Calculated properties

Sc3CoBi [P21/m] by r2SCAN => stiffness matrix element C11 103 GPa, stiffness matrix element C12 58.9 GPa, stiffness matrix element C13 41.8 GPa, stiffness matrix element C22 83.8 GPa, stiffness matrix element C23 45.4 GPa, stiffness matrix element C33 106 GPa
Ti3Ni2Pd2Sb4 [Pm] by r2SCAN => stiffness matrix element C11 138 GPa, stiffness matrix element C12 87.2 GPa, stiffness matrix element C13 84.2 GPa, stiffness matrix element C22 162 GPa, stiffness matrix element C23 103 GPa, stiffness matrix element C33 214 GPa
BiB2O4(OH) [P31] by r2SCAN => stiffness matrix element C15 -1.6 GPa
TaNb5Ru2 [I4/mmm] by r2SCAN => stiffness matrix element C11 390 GPa, stiffness matrix element C12 132 GPa, stiffness matrix element C13 137 GPa, stiffness matrix element C33 385 GPa, stiffness matrix element C44 65.9 GPa, stiffness matrix element C66 60.8 GPa